Simulation summary

According to HSE06 hybrid DFT, a tin substitutional on silicon in amorphous hafnium-silicon-oxygen (16.7 at.% Hf, 16.7 at.% Si and 66.7 at.% O) (remark: this method failed its lab check; a learned potential made the glass) has a standard deviation over sites of the +1/0 transition level above the valence band edge of 0.21 eV, a standard deviation over sites of the 0/-1 transition level above the valence band edge of 0.33 eV, a standard deviation over sites of the -1/-2 transition level above the valence band edge of 0.41 eV and a standard deviation over sites of the 0/-2 transition level above the valence band edge of 0.32 eV.